{"compound": "B₄Nb₃Ti", "space_group": "Pmm2", "method": "r2SCAN+SOC", "unit cell volume (8 atoms) [Å³]": 89.62}
{"compound": "Ge₂PbSn", "space_group": "Pmc2₁", "method": "OFR2", "unit cell volume (Z = 2) [Å³]": 237.2, "volume per atom [Å³]": 29.66}
{"compound": "Cd4Hg2S5Te", "space_group": "P3m1", "method": "Stillinger-Weber (force field)", "unit cell volume [Å³]": 314.0, "number of atoms in the cell": 12}
{"compound": "O₁₂W₅", "space_group": "P2₁3", "method": "r2SCAN+U", "unit cell volume [Å³]": 1318, "number of formula units Z": 4}
{"compound": "KO₆SbW", "space_group": "Ima2", "method": "r2SCAN", "unit cell volume [Å³]": 548.3, "number of atoms in the cell": 36}
{"compound": "magnesium silver antimonide (MgAgSb)", "space_group": "F4̄3m", "method": "MACE-MPA-0 (machine-learned potential)", "unit cell volume (Z = 4) [Å³]": 285.1}
{"compound": "BC₂Hf₆", "space_group": "P3̄1c", "method": "SevenNet-0 (machine-learned potential)", "unit cell volume (18 atoms) [Å³]": 306.0}
{"compound": "AlB₄Ca₂Ga₃O₁₄", "space_group": "R3", "method": "MACE-MPA-0 (machine-learned potential)", "unit cell volume (hexagonal axes, 72 atoms) [Å³]": 1007}
{"compound": "FeLaSi", "space_group": "P4/nmm", "method": "PBEsol", "unit cell volume (Z = 2) [Å³]": 115.1}
{"compound": "BaCaMnCoO5", "space_group": "I4/mmm", "method": "r2SCAN", "unit cell volume (36 atoms) [Å³]": 446.7}
{"compound": "HfSiTe₄", "space_group": "Cmc2₁", "method": "PBE", "unit cell volume (24 atoms) [Å³]": 736.1}
{"compound": "CsEuTe₃Zn", "space_group": "Cmcm", "method": "r2SCAN+rVV10", "unit cell volume [Å³]": 883.9, "number of atoms in the cell": 24, "volume per atom [Å³]": 36.83}